Simulation summary

Within HSE06, Pb4Se3Te in Cmmm is found to have a unit cell volume (16 atoms) of 490.8 Å³.

Within PBEsol, TiVO4 in I4_1md is found to have a unit cell volume of 240.4 Å³ and a number of atoms in the cell of 24.

Within r2SCAN+rVV10, Tl2NpTe3 in C2/m is found to have a cell volume V (Z = 4) of 851.5 Å³.

Within HSE06+D3, Sr2CuO2Cl2 in I4/mmm is found to have a cell volume of 236.5 Å³ and a number of formula units Z of 2.

Within r2SCAN, MoRuSi in I4mm is found to have a unit-cell volume of 80.91 Å³ and a number of atoms in the cell of 6.

Within r2SCAN+rVV10, Al3B4N7 in Cm is found to have a unit cell volume of 300.8 Å³ and a number of atoms in the cell of 28.

Within r2SCAN, Na3Ir4Si4 in I4/mmm is found to have a volume of the unit cell of 388.3 Å³ and a number of formula units Z of 2.

Within PBEsol, Cd3PbSn2S6 in Pm is found to have a conventional cell volume of 264.3 Å³, a number of atoms in the cell of 12 and a volume per atom of 22.03 Å³.

Within r2SCAN, HfPd14Al in P4/mmm is found to have a unit cell volume (Z = 1) of 241.3 Å³.

Ti4Mo in I4/m was studied in r2SCAN, where its unit cell volume (Z = 2) equals 168.1 Å³.

IrCoGe2Si2 in R-3m was studied in PBEsol, where its volume of the conventional unit cell (hexagonal axes, 18 atoms) equals 267.5 Å³.

CaMg5Ta2O2N6 in Imm2 was studied in r2SCAN, where its unit-cell volume equals 340.2 Å³, its number of atoms in the cell equals 32 and its volume per atom equals 10.63 Å³.